First-principles data

lanthanum nickel gallium germanide (La2Ni3GaGe4) (space group P-4m2, No. 115) | DFT (r2SCAN) | optical reflectivity R at 450 nm: 45 % | optical reflectivity R at 550 nm: 47 % | optical reflectivity R at 633 nm: 49 % | optical reflectivity R at 650 nm: 49 %
BaYAuTe2S (space group Cmcm) | r²SCAN+rVV10 | tellurium electric field gradient (Vzz): 23.2 ×10²¹ V/m² | quadrupole asymmetry parameter for tellurium: 0.04 | sulfur electric field gradient (Vzz): 6.93 ×10²¹ V/m² | quadrupole asymmetry parameter for sulfur: 0.68 | magnitude of CQ(S): 11.6 MHz | max. NQR freq. (S): 6.25 MHz
Nb4WMn5 intermetallic (space group P4/mmm, No. 123) | DFT (r2SCAN) | ε2^inter(0.5 eV): 21 | ε2^inter(0.75 eV): 18 | ε2^inter(1 eV): 24 | ε2^inter(1.25 eV): 28 | ε2^inter(1.5 eV): 36 | ε2^inter(2 eV): 47
Nb5Bi4 intermetallic (space group I4/m, No. 87) | DFT (r2SCAN) | elastic stiffness constant C16: -0.5 GPa
BNU (space group Cmcm, No. 63) | DFT (r2SCAN) | elastic stiffness constant C11: 347 GPa | elastic stiffness constant C12: 104 GPa | elastic stiffness constant C13: 128 GPa | elastic stiffness constant C22: 460 GPa | elastic stiffness constant C23: 50.7 GPa | elastic stiffness constant C33: 352 GPa
V4Mo3Co intermetallic (space group P4/mmm, No. 123) | PET-OMat-S (machine-learned potential) | ΔHf: -0.09 eV/atom
BiScSe3 (space group P21/m) | r²SCAN shifted to the HSE06 gap with spin–orbit coupling | calculated absorption onset energy minus bandgap: 0.39 eV | direct absorption onset at α = 10 μm⁻¹: 1.84 eV | direct optical absorption coefficient α at λ = 589 nm: 16 per μm | maximum theoretical PV efficiency for a 0.5-micrometer-thick absorber (direct absorption only): 21.1 %
Cu2MgGeSe4 (space group I-42m), (110) surface, ending in Se over 2 Cu, from the bulk band edges | hybrid DFT (HSE06) | surface ionization potential: 6.27 eV